Simulation summary

At the r2SCAN+rVV10 with HSE06 band edges level, P63/mmc Tc(10-10) on Pca21 CoAsS(010) (remark: this method failed a lab check: a barrier's change between two metals on one substrate) shows an n-type SBH of 0.69 eV and a p-type SBH of 1.09 eV.
According to r2SCAN+rVV10 with HSE06 band edges, Cd(0001) on YF3(010) (β-YF3 structure) has an n-type SBH of 3.34 eV.
At the r2SCAN+rVV10 with HSE06 band edges level, NiAl(111)/Mg4Nb2O9(0001) (remark: this method failed a lab check: a barrier's change between two metals on one substrate) shows an n-type SBH of 0.48 eV and a p-type SBH of 4.76 eV.
According to r2SCAN with HSE06 band edges, the IrSi/Si(111) interface, with Y segregated at the interface (remark: this method failed its lab check) has an n-type SBH of 0.41 eV and a p-type SBH of 0.71 eV.